{"compound": "As2 Hf1 Sr1", "space_group": "R-3m", "method": "r²SCAN", "strontium electric field gradient (Vzz) [×10²¹ V/m²]": -1.63, "ηQ(Sr)": 0.00, "Sr quadrupolar coupling magnitude [MHz]": 12.0, "max. NQR freq. (Sr) [MHz]": 2.00, "hafnium electric field gradient (Vzz) [×10²¹ V/m²]": -3.86, "ηQ(Hf)": 0.00}